PET-OMat-S (machine-learned potential) gives stannite ZnCu2SiTe4 (I-42m) a mean atomic volume of 27.3 Å3/atom.
r2SCAN meta-GGA gives RuCuZn2 intermetallic (I4/mmm) a calculated electronic band gap of 0.00 eV.
r2SCAN meta-GGA predicts that TmPtAl (Pnma) has an interband ε_2 at 3 eV of 13 and an interband ε_2 at 5 eV of 6.7.
r²SCAN, against HSE06's band edges predicts that the carbon interstitial (C_{i}) in Mg3BN3 (P4/mmm) has a depth of the donor charge transition level from the CBM of 0.17 eV and a distance of the deepest charge transition level from the closer band edge of 0.17 eV.
r2SCAN meta-GGA predicts that Na2Pt(BO3)2 (R-3) has an electron effective mass of 2.60 m_0.
r²SCAN+rVV10 predicts that amorphous Si0.93Mg0.07O0.96N0.64 (remark: a learned potential made the glass) has an amorphous limit of thermal conductivity (Cahill–Pohl) at 300 K of 1.3 W/(m K), a high-temperature k_min from the Cahill model of 1.7 W/(m K), a longitudinal wave velocity of 7.62 km s⁻¹ and a shear wave speed of 4.45 km s⁻¹.
GAM predicts that Hg2GeTe4 (I-4) ((100) biaxial strain, ε = -3%) has a total energy per atom referenced to zero strain of 6.844 meV/atom and a ⟨σ_∥⟩ (tension positive) of -0.967 GPa.
r²SCAN+rVV10 predicts that Rb2GdYSe4 (P-3m1) has an energy above hull (E_hull) of 2 meV/atom, an atomisation energy per atom of 4.66 eV per atom and a ρ_calc of 5.00 g/cc.
HSE03 gives NaCl-type MgSe (shear strain of +5.4% between the [110] and [001] directions) a calculated minimum vertical band gap of 3.059 eV, a total energy per atom referenced to zero strain of 8.605 meV/atom and a σ_shear of 2.517 GPa. Experiment gives unstrained MgSe (zinc blende, F-43m) a band gap of 4.05 eV (300 K).
r2SCAN meta-GGA predicts that PdHf8Ge4Te8 (P3m1) has a magnetic moment of 0.00 μ_B/atom.
HSE06 hybrid DFT gives HfTiSb (P4/nmm) a density of states N(E) averaged over approximately E_F ± 0.2 eV of 0.423 states/eV per atom.
r2SCAN meta-GGA gives Sc6ZnAl3 (P21/m) a mean net atomic charge of Sc from Bader analysis of 1.21 e, a mean net atomic charge of Zn from Bader analysis of -1.95 e and a mean net atomic charge of Al from Bader analysis of -1.78 e.
r2SCAN meta-GGA predicts that a silicon-on-oxygen antisite defect (Si_{O}) in amorphous Si0.3333O0.6667 (site-to-site average) (remark: the same calculation in HSE06 failed its lab check; a learned potential made the glass) has a (+2/+1) thermodynamic transition level above the valence band edge of 1.80 eV, a (+1/0) thermodynamic transition level above the valence band edge of 2.81 eV, an acceptor ionization energy (0/-1) of 5.06 eV, a (-1/-2) thermodynamic transition level above the valence band edge of 6.15 eV, a (+2/0) thermodynamic transition level above the valence band edge of 2.30 eV and a (0/-2) thermodynamic transition level above the valence band edge of 5.60 eV.
r2SCAN meta-GGA predicts that Y4C2BiSb (P-6m2) has an Y–C nearest-neighbor distance of 2.50 Å, an Y–Sb nearest-neighbor distance of 3.20 Å and an Y–Bi nearest-neighbor distance of 3.33 Å.
r²SCAN+rVV10 predicts that skutterudite Ir2Sn3Te3 has an energy above hull (E_hull) of 0.0 meV/atom, an atomisation energy per atom of 4.59 eV per atom, a ρ_calc of 9.08 g/cc and a formation energy E_f calculated with spin–orbit coupling (SOC) of -0.437 eV per atom.
r²SCAN, from the Fermi surface gives Sr2PbNbO6 (P21/c) a ⟨ħω_p⟩ of 2.47 eV.
DFT (PBEsol) predicts that the lutetium manganese oxide LuMnO3 (P6_3cm) has a compression modulus of 173 GPa.
r2SCAN meta-GGA gives Zr3Ni5 (Cmcm) an abs. cross section per particle volume (small sphere in water, 400–700 nm) of 13 μm²/μm³ and an abs. cross section per particle volume (small sphere in water, 700–1350 nm) of 3.9 μm²/μm³.
r²SCAN+U gives Rb2Co[B6O7(OH)6]2·4H2O (P-1) an energy above hull (E_hull) of 0.0 meV/atom and a ρ_calc of 2.34 g/cc.
r2SCAN meta-GGA predicts that NdCu2Al5 intermetallic (Immm) has an enthalpy of formation of -0.40 eV per atom.
r2SCAN meta-GGA gives CaGaAl (Pnma) a ⟨V_Bader⟩(Ca) of 14.6 Å3, a ⟨V_Bader⟩(Ga) of 32.1 Å3 and a ⟨V_Bader⟩(Al) of 17.7 Å3.
r2SCAN meta-GGA predicts that the strontium nickel antimonide Sr3Ni4Sb4 (I-43m) has a ⟨V_Bader⟩(Sr) of 19.7 Å3, a ⟨V_Bader⟩(Ni) of 15.5 Å3 and a ⟨V_Bader⟩(Sb) of 32.2 Å3.
r2SCAN meta-GGA gives Dy2OS2 (Pnma) (remark: 4f levels left out) an energy above hull (E_hull) of 12 meV/atom and a ρ_calc of 6.78 g/cc.
r²SCAN+rVV10 gives Sb3Se4 (C2/m) (remark: metallic, and in good metals electrons carry most of the heat) a bulk-to-shear modulus ratio of 2.48, a longitudinal speed of sound of 2.86 km s⁻¹, a shear-wave speed c_s of 1.46 km s⁻¹, an average acoustic velocity of 1.64 km s⁻¹, a Debye temperature T_D of 162 K and a κ_L,min of 0.35 W/(m K).